Computed values

r2SCAN meta-GGA predicts that the 237Np Mössbauer effect in Np(PO4)Cl (C2/m) has a Np IS vs. NpAl2 of -4 mm/s.